Simulation summary

HSE06 hybrid DFT gives hexagonal BaTcO3 a calculated direct band gap of 2.99 eV.